Computed values

Crystal  Method  Result
P6/mmm ThNi₂ (10-10)/Pa-3 PdAs₂ (111) stack  r2SCAN+rVV10  work of separation per unit area 3.68 J m⁻²; closest atomic contact across the interface 2.27 angstrom; contact potential across the interface -0.32 eV
Pnnm CuSe₂ (010)/P6₃/mmc La (0001) stack  r2SCAN+rVV10  work of separation per unit area 4.69 J m⁻²; closest atomic contact across the interface 2.72 angstrom; contact potential across the interface 1.71 eV
P-3m1 MgO₂H₂ (0001)/P-3m1 SrMg₂Sb₂ (0001) stack, lattice match 2  r2SCAN+rVV10  work of separation per unit area 0.517 J m⁻²; closest atomic contact across the interface 2.18 angstrom; interface dipole Δ -3.09 eV